Computed values

Task: estimate the hybrid DFT (HSE06) result for GeSiO$_3$ in P2/c (keeping the SnSiO$_3$ lattice).
Answer: calculated direct band gap 4.562 eV

Q: What does DFT (r2SCAN) give for Y$_4$Mg$_2$C(110) in Cmmm (a half layer of Mg termination above Y)?
A: The average surface energy of the two slab faces is 1.12 J m⁻² and the directionally averaged mean tensile surface stress f is 0.8 N/m.

Task: estimate the DFT (r2SCAN) result for Ni$_6$GaSn in P-6m2.
Answer: Ni–Ni nearest-neighbor distance 2.45 Å, nearest-neighbour Ni–Ga distance 2.55 Å and nearest-neighbour Ni–Sn distance 2.58 Å

Task: estimate the DFT (PBEsol) result for Ti$_2$Ni$_4$CdGa in P4/mmm.
Answer: calculated E$_{gap}$ 0.00 eV

Task: estimate the r2SCAN+rVV10 result for FrLaTe$_4$ in P4/nbm.
Answer: E$_{hull}$ 0.0 meV/atom, density ρ 6.04 g cm⁻³ and energy of formation including the spin-orbit interaction -1.188 eV per atom

Q: What does DFT (r2SCAN) give for MnAu14Zn in Amm2?
A: The average atomic basin volume of manganese from Bader analysis is 11.3 Å3, the average atomic basin volume of gold from Bader analysis is 18.0 Å3 and the average atomic basin volume of zinc from Bader analysis is 12.0 Å3.

Task: estimate the hybrid DFT (HSE06) result for Mg2ZrN2 in P-3m1 (-3% uniaxial strain along [0001]).
Answer: lowest q = 0 optical phonon frequency ν$_{opt}$ (minus sign if imaginary) 170.8 cm-1

Q: What does DFT (r2SCAN) give for Cu$_3$ZnGe in R-3m?
A: The 450 nm reflectance is 64 %, the 550 nm reflectance is 71 %, the 633 nm reflectance is 76 % and the 650 nm reflectance is 77 %.

Q: What does DFT (r2SCAN) give for La$_2$NiIr$_3$Ge$_4$ in P-4m2?
A: The density ρ is 10.8 g cm⁻³.

Q: What does r2SCAN+U give for Ba$_2$Bi$_2$CuZnF$_{14}$ in C2/c?
A: The volume is 15.2 Å³/atom.

Q: What does DFT (r2SCAN) give for Y$_4$AsPSe$_2$ in P2/m?
A: The position of the reflectivity dip is 660 nm and the reflectance at the dip is 7 %.

Task: estimate the DFT (r2SCAN) result for Ba$_{13}$Nb$_{14}$O$_{42}$ in P-1.
Answer: N_5d(E$_F$) of Ba in states/(eV·Ba atom) 0.042, N_4d(E$_F$) of Nb in states/(eV·Nb atom) 0.95 and N_2p(E$_F$) of O in states/(eV·O atom) 0.050